At the SevenNet-0 (machine-learned potential) level, ZrTaCoSi2 [I-4m2] shows a unit-cell volume of 155.8 Å³ and a number of atoms in the cell of 10.